First-principles data

Al₂AmCl₈ (space group P2/c) by r2SCAN+rVV10 -> other spins edge below the valence band top 3.97 eV, other spins edge above the conduction band bottom 0.33 eV